Simulation summary

## chalcopyrite silver selenogallate in I-42d
optB86b-vdW results
bulk modulus B_0: 54 GPa
experimental value: bulk modulus = 54.8 GPa (chalcopyrite)

## FrAuPuSe3 in Cmcm
r2SCAN+rVV10 results
effective hole mass along the crystallographic c axis: 0.77 m0
hole effective mass along [100]: 3.6 m0

## BiCuP2Se6 in R-3
r2SCAN shifted to the HSE06 gap + SOC results
long-wavelength limit of the optical refractive index n_∞: 3.09
high-frequency dielectric constant ε_∞: 9.57
589 nm refractive index: 3.92
optical birefringence (λ → ∞): 0.522
589 nm birefringence: 0.956
direct absorption onset at α = 1 μm⁻¹: 1.95 eV

## Hg2Cr2O8·H2O in C2/c, CB electrons
HSE06 + SOC results
Seebeck coefficient at 300 K and a carrier concentration of 1e+18 cm⁻³: -716 μV K⁻¹
Seebeck coefficient at 300 K and a carrier concentration of 1e+19 cm⁻³: -518 μV K⁻¹
Seebeck coefficient at 300 K and a carrier concentration of 1e+20 cm⁻³: -320 μV K⁻¹
Seebeck coefficient at 300 K and a carrier concentration of 1e+21 cm⁻³: -123 μV K⁻¹

## La2PdSn8 in P4/mmm
r²SCAN results
L* value: 87
a* value: -1
yellowness (b*): 5
chroma in the CIE L*a*b* colour space: 5

## KCmSiSe4 in P2_1
r2SCAN+rVV10 shifted to the HSE06 gap results
direct absorption onset at α = 1 μm⁻¹: 3.16 eV
computed absorption onset energy minus bandgap: 0.09 eV
direct absorption onset at α = 10 μm⁻¹: 3.50 eV
direct-transition absorption coefficient α(589 nm): 0.00 per μm
theoretical maximum power conversion efficiency of a 0.5 μm thick solar cell from direct absorption: 3.0 %

## monazite-type calcium selenate
r²SCAN results
main component V_zz of the EFG tensor at Ca: 2.22 ×10²¹ V/m²
Ca-site field-gradient asymmetry parameter: 0.18
modulus of the calcium nuclear quadrupole coupling e²Qq/h: 2.19 MHz
highest nuclear quadrupole resonance frequency of calcium: 0.467 MHz
main component V_zz of the EFG tensor at Se: -1.01 ×10²¹ V/m²
Se-site field-gradient asymmetry parameter: 0.68

## CaIrO3-type sodium magnesium trifluoride
r²SCAN results
ΔE_hull: 28 meV/atom
cohesive energy: 4.57 eV/atom
theoretical density: 3.18 g/cm^3
experimental value: NaMgF3 (orthorhombic perovskite, Pnma): density = 3.058 g/cm³ (298 K)

## FrCdCl3 in Pm-3m, applied [110]–[001] shear of +1.5%
SG4 results
frequency of the lowest Γ-point optical mode (negative values denote imaginary frequencies): 43.93 cm^-1
mean electronic dielectric constant ε_∞: 3.641
mean long-wavelength refractive index: 1.908

## W2NiP3 in C2/m, neutral nickel vacancy defect, under Ni-rich growth conditions, 2a site at x = 0, y = 0, z = 0
r²SCAN results
remark: Another defect let the crystal relax to a form that is 9 meV per atom lower, so the crystal may be unstable, though in a metal so small a gain may come from the sampling of k-points
ΔE_f: 0.3 eV

## Sr3Au4In7 in C2/m
r²SCAN results
bulk modulus B_0: 60 GPa

## C7H6AuCl3N2 in Cc
r2SCAN+rVV10 shifted to the HSE06 gap results
long-wavelength limit of the optical refractive index n_∞: 1.97
high-frequency dielectric constant ε_∞: 3.87
589 nm refractive index: 2.11
optical birefringence (λ → ∞): 0.271
589 nm birefringence: 0.368
Abbe number V_d: 5.9

## HfCuSiP in P4/nmm
r²SCAN results
average Bader volume of Hf: 13.0 Å^3
average Bader volume of Cu: 11.1 Å^3
average Bader volume of Si: 17.2 Å^3
average Bader volume of P: 18.2 Å^3

## Fm-3m NaCl(100) on Pm-3m Rb3AuO(100)
r2SCAN+rVV10 results
work of separation W_sep: 0.339 J m⁻²
minimum distance across the interface d_min: 2.24 angstrom
interface dipole: 1.29 eV

## WMo3Se8 in P-6m2
r2SCAN and r2SCAN+rVV10 results
remark: signs depend on the cell's orientation
r22 (electronic contribution): 0.10 pm/V

## LaAu5S4 in P-1
r2SCAN shifted to the HSE06 gap results
principal index of refraction at λ = 589 nm with vibration direction 33° from c: 3.27
index of refraction at 589 nm along a principal axis tilted 47° from b: 3.42
refractive index at 589 nm for light polarized at 49° to a: 4.03